formula  space group  system  functional  remark  result
chalcopyrite silver aluminum sulfide  -  -1.2% isotropic strain within the (110) plane  r²SCAN  -  energy difference ΔE with respect to the unstrained lattice 2.087 meV per atom; mean in-plane stress σ$_{∥}$ (positive = tensile) -1.281 GPa
C$_{6}$Si$_{5}$Sn  #156  -1.6% isotropic strain within the (0001) plane  GFN1-xTB (tight binding)  -  energy difference ΔE with respect to the unstrained lattice 9.475 meV per atom; mean in-plane stress σ$_{∥}$ (positive = tensile) -8.383 GPa
As$_{2}$H$_{2}$K$_{3}$RbZn$_{2}$  #6  [001] axis strained uniaxially by -2.4%  GGA-PBEsol  -  energy difference ΔE with respect to the unstrained lattice 0.973 meV per atom; σ$_{uniaxial}$ (tensile > 0) -0.499 GPa
AlGa$_{2}$N$_{3}$  #119  [110] axis strained uniaxially by +0.8%  GGA-PBEsol  -  energy difference ΔE with respect to the unstrained lattice 0.371 meV per atom; σ$_{uniaxial}$ (tensile > 0) 1.408 GPa
AlInO$_{3}$  #161  (0001) biaxial strain, ε$_{∥}$ = -1.5%, ε$_{⊥}$ = 0  PET-MAD-S 1.6 (machine-learned potential)  -  energy difference ΔE with respect to the unstrained lattice 8.227 meV per atom; mean in-plane stress σ$_{∥}$ (positive = tensile) -8.857 GPa
Al$_{3}$CuTi$_{2}$  #194  under +3.6% shear between [11$\bar{2}$0] and [0001]  PET-OMat-S (machine-learned potential)  -  energy difference ΔE with respect to the unstrained lattice 4.882 meV per atom; shear stress σ$_{s}$ 2.827 GPa
HfRuRhIn  P-43m  +3% biaxial strain in the (111) plane  PET-OMAD-S (machine-learned potential)  -  energy difference ΔE with respect to the unstrained lattice 29.81 meV per atom; mean in-plane stress σ$_{∥}$ (positive = tensile) 9.364 GPa
orthorhombic tridymite (silica)  #20  -0.5% isotropic strain within the (001) plane  r2SCAN+rVV10  -  energy difference ΔE with respect to the unstrained lattice 0.163 meV per atom; mean in-plane stress σ$_{∥}$ (positive = tensile) -0.375 GPa
AgAsCl$_{6}$Fr$_{2}$  #225  (001) biaxial strain, ε$_{∥}$ = +2.4%, ε$_{⊥}$ = 0  r²SCAN  -  energy difference ΔE with respect to the unstrained lattice 6.228 meV per atom; mean in-plane stress σ$_{∥}$ (positive = tensile) 1.305 GPa
Br$_{4}$RaSr  #166  +1% isotropic strain within the (0001) plane  r²SCAN  -  energy difference ΔE with respect to the unstrained lattice 0.730 meV per atom; mean in-plane stress σ$_{∥}$ (positive = tensile) 0.311 GPa
In$_{3}$NaP$_{2}$Te$_{2}$  #115  (001) biaxial strain, ε$_{∥}$ = -3%, ε$_{⊥}$ = 0  r2SCAN+rVV10  -  energy difference ΔE with respect to the unstrained lattice 17.48 meV per atom; mean in-plane stress σ$_{∥}$ (positive = tensile) -3.226 GPa
SnGeO4  Pmmm  +4.5% uniaxial strain along [100]  MACE-MPA-0 (machine-learned potential)  -  energy difference ΔE with respect to the unstrained lattice 18.55 meV per atom; σ$_{uniaxial}$ (tensile > 0) 11.54 GPa
NaCl-type gallium nitride  -  +0.75% isotropic strain within the (110) plane  r²SCAN  -  energy difference ΔE with respect to the unstrained lattice 1.856 meV per atom; mean in-plane stress σ$_{∥}$ (positive = tensile) 4.185 GPa
Ga$_{2}$InN$_{3}$  #44  +1% isotropic strain within the (100) plane  GFN1-xTB (tight binding)  -  energy difference ΔE with respect to the unstrained lattice 1.552 meV per atom; mean in-plane stress σ$_{∥}$ (positive = tensile) 1.742 GPa
LaIrAs  I41md  -1% biaxial strain in the (100) plane  PET-MAD-S 1.6 (machine-learned potential)  -  energy difference ΔE with respect to the unstrained lattice 2.312 meV per atom; mean in-plane stress σ$_{∥}$ (positive = tensile) -1.687 GPa
Ga4Al3P6As  R3m  +1% biaxial strain in the (10-10) plane, other dimensions held  PET-OMAD-S (machine-learned potential)  -  energy difference ΔE with respect to the unstrained lattice 2.356 meV per atom; mean in-plane stress σ$_{∥}$ (positive = tensile) 1.800 GPa
F$_{6}$K$_{3}$Zn  #2  +1.5% isotropic strain within the (001) plane  HSE  -  energy difference ΔE with respect to the unstrained lattice 0.932 meV per atom; mean in-plane stress σ$_{∥}$ (positive = tensile) 0.616 GPa
half-Heusler FeSbTa  -  (111) biaxial strain, ε$_{∥}$ = +2.4%, ε$_{⊥}$ = 0  GGA-PBEsol  -  energy difference ΔE with respect to the unstrained lattice 24.82 meV per atom; mean in-plane stress σ$_{∥}$ (positive = tensile) 9.302 GPa
CdSe$_{2}$Te$_{6}$Zn$_{7}$  #25  (010) biaxial strain, ε$_{∥}$ = +1.6%, ε$_{⊥}$ = 0  Stillinger-Weber (force field)  -  energy difference ΔE with respect to the unstrained lattice 5.695 meV per atom; mean in-plane stress σ$_{∥}$ (positive = tensile) 2.007 GPa
CrTi2HfN4  Cmmm  +1% uniaxial strain along [010], other dimensions held  PET-OMat-S (machine-learned potential)  -  energy difference ΔE with respect to the unstrained lattice 1.459 meV per atom; σ$_{uniaxial}$ (tensile > 0) 4.659 GPa
Cu2ZnGeS3Te  Cm  +4.5% shear strain between [001] and [010]  LDA  -  energy difference ΔE with respect to the unstrained lattice 4.769 meV per atom; shear stress σ$_{s}$ 1.732 GPa
half-Heusler PdSbSc  #216  (001) biaxial strain, ε$_{∥}$ = +1.5%, ε$_{⊥}$ = 0  PET-OMat-S (machine-learned potential)  -  energy difference ΔE with respect to the unstrained lattice 6.550 meV per atom; mean in-plane stress σ$_{∥}$ (positive = tensile) 3.030 GPa
HfPtPdCu  I-4m2  +2.4% biaxial strain in the (001) plane  optB88-vdW  doubtful  energy difference ΔE with respect to the unstrained lattice 10.65 meV per atom
AsGa$_{3}$InNP$_{2}$  #25  (001) biaxial strain, ε$_{∥}$ = +3%, ε$_{⊥}$ = 0  r²SCAN  -  energy difference ΔE with respect to the unstrained lattice 21.24 meV per atom; mean in-plane stress σ$_{∥}$ (positive = tensile) 5.440 GPa
L12 Pt$_{3}$Ti  -  [001] axis strained uniaxially by +0.5%  MEAM (force field)  -  energy difference ΔE with respect to the unstrained lattice 0.193 meV per atom; σ$_{uniaxial}$ (tensile > 0) 0.814 GPa
AgPbSm  #186  under +0.75% shear between [1$\bar{1}$00] and [0001]  GGA-PBEsol  doubtful: the cells may be in different spin or electronic states, so their differences needn't come from the stated change  energy difference ΔE with respect to the unstrained lattice -1.537 meV per atom
B2 MnPd  Pm-3m  -2.4% biaxial strain in the (001) plane  MACE-MPA-0 (machine-learned potential)  not the ground state  energy difference ΔE with respect to the unstrained lattice 2.588 meV per atom; mean in-plane stress σ$_{∥}$ (positive = tensile) -0.883 GPa
Al$_{2}$As$_{3}$Ga$_{2}$P  #42  -0.75% isotropic strain within the (001) plane  PET-OMat-S (machine-learned potential)  -  energy difference ΔE with respect to the unstrained lattice 0.839 meV per atom; mean in-plane stress σ$_{∥}$ (positive = tensile) -0.809 GPa
cubic CaSiO3 perovskite  Pm-3m  -0.75% biaxial strain in the (001) plane  SevenNet-0 (machine-learned potential)  -  energy difference ΔE with respect to the unstrained lattice 1.039 meV per atom; mean in-plane stress σ$_{∥}$ (positive = tensile) -2.382 GPa
HfO$_{4}$Sn  #119  +0.8% isotropic strain within the (110) plane  PET-OMAD-S (machine-learned potential)  -  energy difference ΔE with respect to the unstrained lattice 0.994 meV per atom; mean in-plane stress σ$_{∥}$ (positive = tensile) 1.408 GPa
CaMg2Ag2  I4/mmm  +1% biaxial strain in the (100) plane  PET-OMat-S (machine-learned potential)  -  energy difference ΔE with respect to the unstrained lattice 0.205 meV per atom; mean in-plane stress σ$_{∥}$ (positive = tensile) 0.106 GPa
FeB  P-6m2  +2.25% biaxial strain in the (11-20) plane  PET-OMAD-S (machine-learned potential)  -  energy difference ΔE with respect to the unstrained lattice 11.86 meV per atom; mean in-plane stress σ$_{∥}$ (positive = tensile) 11.11 GPa